r²SCAN run on MnPS₃ (space group C2/m, monoclinic) finished: unit cell volume (20 atoms) = 429.8 Å³
r2SCANh run on Mg₃WN₄ (space group Pmn2₁, orthorhombic) finished: unit cell volume (Z = 2) = 204.3 Å³, volume per atom = 12.77 Å³